First-principles data

Formula  Symmetry  Functional  Volume of the unit cell [Å³]  Number of atoms in the cell  Volume per atom [Å³]
CuHgBeAlTe4  I-4  r2SCAN meta-GGA  446.1  16  27.88